compound, symmetry, functional, remark, result, observed
LiCa4B3N6, Im-3m, r2SCAN, -, highest phonon frequency 1817 cm-1; highest longitudinal phonon frequency at gamma 1795 cm-1; mean phonon frequency 467 cm-1; Debye temperature of the mean phonon frequency 895 K; widest phonon gap 656 cm-1; zero point energy 86.8 meV/atom, -
BaV(PO4)2, C2/m, r2SCAN+U, -, highest phonon frequency 1168 cm-1; mean phonon frequency 477 cm-1; Debye temperature of the mean phonon frequency 914 K; widest phonon gap 208 cm-1; zero point energy 88.6 meV/atom; isochoric specific heat at 298 K 0.524 J/(g K), -
melilite-type Ba2ZnGe2O7, -, r2SCAN, -, highest phonon frequency 847 cm-1; highest longitudinal phonon frequency at gamma 847 cm-1; mean phonon frequency 331 cm-1; Debye temperature of the mean phonon frequency 636 K; widest phonon gap 164 cm-1; zero point energy 61.6 meV/atom, -
1:2 ordered perovskite Ba3MgNb2O9, -, r2SCAN, -, highest phonon frequency 798 cm-1; highest longitudinal phonon frequency at gamma 790 cm-1; mean phonon frequency 311 cm-1; Debye temperature of the mean phonon frequency 596 K; widest phonon gap 53 cm-1; zero point energy 57.8 meV/atom, -
rock-salt TlBr, -, r2SCAN+rVV10, -, highest phonon frequency 115 cm-1; highest longitudinal phonon frequency at gamma 115 cm-1; mean phonon frequency 55 cm-1; Debye temperature of the mean phonon frequency 106 K; widest phonon gap 0 cm-1; zero point energy 10.3 meV/atom, "TlBr (Pm-3m): zone-centre LO phonon = 101 cm⁻¹ (infrared reflectivity oscillator fit), Debye temperature = 114 K (from elastic constants)"
SrMgGe2O6, C2/c, r2SCAN, -, highest phonon frequency 893 cm-1; highest longitudinal phonon frequency at gamma 871 cm-1; mean phonon frequency 384 cm-1; Debye temperature of the mean phonon frequency 737 K; widest phonon gap 156 cm-1; zero point energy 71.4 meV/atom, -
Sr2PtH6, Cmce, r2SCAN, -, highest phonon frequency 2056 cm-1; mean phonon frequency 700 cm-1; Debye temperature of the mean phonon frequency 1343 K; widest phonon gap 330 cm-1; zero point energy 130.2 meV/atom; isochoric specific heat at 298 K 0.306 J/(g K), -
TlYTe2, R-3m, r2SCAN+rVV10, -, highest phonon frequency 195 cm-1; highest longitudinal phonon frequency at gamma 195 cm-1; mean phonon frequency 90 cm-1; Debye temperature of the mean phonon frequency 172 K; widest phonon gap 0 cm-1; zero point energy 16.7 meV/atom, -
PtN2Se2, C2/m, r2SCAN+rVV10, -, highest phonon frequency 2398 cm-1; mean phonon frequency 287 cm-1; Debye temperature of the mean phonon frequency 550 K; widest phonon gap 2162 cm-1; zero point energy 53.3 meV/atom; isochoric specific heat at 298 K 0.293 J/(g K), -
Sc3RhO6, R-3, r2SCAN, -, highest phonon frequency 709 cm-1; highest longitudinal phonon frequency at gamma 709 cm-1; mean phonon frequency 380 cm-1; Debye temperature of the mean phonon frequency 728 K; widest phonon gap 0 cm-1; zero point energy 70.6 meV/atom, -
Hg2OCl, C2/c, r2SCAN, -, highest phonon frequency 585 cm-1; highest longitudinal phonon frequency at gamma 584 cm-1; mean phonon frequency 174 cm-1; Debye temperature of the mean phonon frequency 334 K; widest phonon gap 75 cm-1; zero point energy 32.4 meV/atom, -
AgBi2RhO6, R3, r2SCAN, "may be too low, without LO-TO splitting", highest phonon frequency 574 cm-1, -
YBiO4, C2/c, r2SCAN, -, highest phonon frequency 665 cm-1; highest longitudinal phonon frequency at gamma 651 cm-1; mean phonon frequency 326 cm-1; Debye temperature of the mean phonon frequency 626 K; widest phonon gap 0 cm-1; zero point energy 60.7 meV/atom, -
Cs2MnF4, I4/mmm, r2SCAN+U, -, highest phonon frequency 427 cm-1; highest longitudinal phonon frequency at gamma 406 cm-1; mean phonon frequency 170 cm-1; Debye temperature of the mean phonon frequency 326 K; widest phonon gap 14 cm-1; zero point energy 31.6 meV/atom, -
BaSr5Te6, C2/m, r2SCAN+rVV10, -, highest phonon frequency 164 cm-1; highest longitudinal phonon frequency at gamma 164 cm-1; mean phonon frequency 95 cm-1; Debye temperature of the mean phonon frequency 182 K; widest phonon gap 0 cm-1; zero point energy 17.7 meV/atom, -
SrAu2O4, I41/a, r2SCAN, -, highest phonon frequency 674 cm-1; highest longitudinal phonon frequency at gamma 674 cm-1; mean phonon frequency 325 cm-1; Debye temperature of the mean phonon frequency 624 K; widest phonon gap 90 cm-1; zero point energy 60.5 meV/atom, -
IrSbTe, P213, r2SCAN, -, highest phonon frequency 219 cm-1; highest longitudinal phonon frequency at gamma 219 cm-1; mean phonon frequency 153 cm-1; Debye temperature of the mean phonon frequency 294 K; widest phonon gap 0 cm-1; zero point energy 28.5 meV/atom, -
CaV2(PO4)3, C2, r2SCAN+U, -, highest phonon frequency 1203 cm-1; highest longitudinal phonon frequency at gamma 1203 cm-1; mean phonon frequency 485 cm-1; Debye temperature of the mean phonon frequency 931 K; widest phonon gap 180 cm-1; zero point energy 90.2 meV/atom, -
Rb3BS3, P21/c, r2SCAN+rVV10, -, highest phonon frequency 832 cm-1; highest longitudinal phonon frequency at gamma 832 cm-1; mean phonon frequency 211 cm-1; Debye temperature of the mean phonon frequency 404 K; widest phonon gap 285 cm-1; zero point energy 39.2 meV/atom, -
Na3Sn2ClF6, R-3c, r2SCAN, -, highest phonon frequency 509 cm-1; highest longitudinal phonon frequency at gamma 509 cm-1; mean phonon frequency 207 cm-1; Debye temperature of the mean phonon frequency 396 K; widest phonon gap 82 cm-1; zero point energy 38.4 meV/atom, -
Ge2SeS, Pmc21, r2SCAN+rVV10, -, highest phonon frequency 323 cm-1; highest longitudinal phonon frequency at gamma 323 cm-1; mean phonon frequency 157 cm-1; Debye temperature of the mean phonon frequency 302 K; widest phonon gap 32 cm-1; zero point energy 29.3 meV/atom, -
CoGeTeO6, P-31c, r2SCAN+U, -, highest phonon frequency 741 cm-1; mean phonon frequency 414 cm-1; Debye temperature of the mean phonon frequency 794 K; widest phonon gap 17 cm-1; zero point energy 77.0 meV/atom; isochoric specific heat at 298 K 0.448 J/(g K), -
La4MnSi3O13, P63, r2SCAN+U, -, highest phonon frequency 1016 cm-1; mean phonon frequency 394 cm-1; Debye temperature of the mean phonon frequency 756 K; widest phonon gap 277 cm-1; zero point energy 73.3 meV/atom; isochoric specific heat at 298 K 0.425 J/(g K), -
Ag2CdSiTeSe3, Cm, r2SCAN+rVV10, -, highest phonon frequency 420 cm-1; highest longitudinal phonon frequency at gamma 420 cm-1; mean phonon frequency 143 cm-1; Debye temperature of the mean phonon frequency 274 K; widest phonon gap 149 cm-1; zero point energy 26.5 meV/atom, -